Computed values

We ran HSEsol on Sr2MnCdO2Se2 [Cm, monoclinic] and found that its me* is 0.25 mₑ. When rock-salt EuSe is calculated with r2SCAN+U, the mean combined spin moment of each Eu atom and the polarization it induces is 6.99 Bohr magnetons. When a Zn monovacancy in NaZnPO4 [P21/c, monoclinic] is calculated with r2SCAN with HSE06 band edges, the luminescence band width at 300 K for capture of an electron by the defect with charge -1 is 0.80 eV. When Ba2Mg6In [C2/m, monoclinic] is calculated with DFT-r2SCAN, the hyperbolic bandwidth is 0.00 eV and the mean imaginary part of the interband dielectric function from 800 to 2500 nm is 44. We ran DFT-r2SCAN on A15 Ta and found that its DOS within ~0.2 eV of EF is 0.770 states/eV per atom. We ran DFT-r2SCAN on Ca2NiCu3Ga4 [P-4m2, tetragonal] and found that its electric field gradient (EFG) Vzz at calcium nuclei is 0.51 ×10²¹ V/m², its EFG asymmetry parameter η at the Ca site is 0.36, its abs(CQ) for Ca is 0.505 MHz and its frequency of the uppermost Ca NQR line is 0.107 MHz. When HgCd2Se3 [Cc, monoclinic] is calculated with G0W0 with spin-orbit coupling, the calculated band gap Eg is 0.78 eV. When LaMgCo [Cmcm] is calculated with DFT-r2SCAN, the formation energy is -0.02 eV atom⁻¹. We ran DFT-HSE06 on the (001) surface plane of Y2CoF8 [C2/m, monoclinic] (top layer a half layer of Co, then F, from the bulk band edges) and found that its surface EA is 3.04 eV. We ran DFT-r2SCAN on Zr3Pt12Al [P4/mmm, tetragonal] and found that its intensity reflection coefficient at 450 nm is 60 %, its intensity reflection coefficient at 550 nm is 55 %, its intensity reflection coefficient at 633 nm is 61 % and its intensity reflection coefficient at 650 nm is 61 %. We ran DFT-r2SCAN on Ca2NbO3N [Cmc21, orthorhombic] (at a temperature of 300 K) and found that its ω at 50% κph accumulation (100 nm grains) is 92 cm-1 and its ω at 90% κph accumulation (100 nm grains) is 280 cm-1. We ran DFT-r2SCAN on CuIrO4 [Cmmm, orthorhombic] and found that its incompressibility is 210 GPa.